First-principles data

Compound; Symmetry; Method; Result
Cu2S(101)/CaHI(001) heterointerface; -; r2SCAN+rVV10 with HSE06 band edges; "valence band offset ΔEv (positive if lower in the substrate) 1.40 eV; conduction band offset ΔEc (positive if lower in the substrate) -1.20 eV"
Si2BP; #122; PBEsol, with HSE06's band energies; "acoustic-phonon resistivity share ρac/ρ for electrons (nearest 5%) 20 %; electron momentum relaxation time 180 fs; best-axis electron mobility from a full-matrix-element calculation 1500 cm2/V·s; magnitude of the Seebeck coefficient at an electron concentration of 10¹⁸ cm⁻³ in that model 380 μV/K; electron density-of-states effective mass (HSE06) 0.59 m₀; in-plane (basal) mobility of electrons in a uniaxial crystal 1500 cm2/V·s"
Zn2Au3Mg2; #65; r2SCAN meta-GGA; "nearest-neighbour Zn–Zn distance 2.55 Å; dNN(Au–Zn) 2.70 Å; dNN(Mg–Au) 2.83 Å"
ZnZr3Hf2; #123; r2SCAN meta-GGA; "EFG Vzz (Hf) 1.74 ×10²¹ V/m²; EFG asymmetry (Hf) 0.00; magnitude of the Hf quadrupole coupling constant 142 MHz; highest zero-field quadrupole resonance frequency of the Hf nuclei 30.3 MHz; EFG Vzz (Zn) -1.86 ×10²¹ V/m²; EFG asymmetry (Zn) 0.00"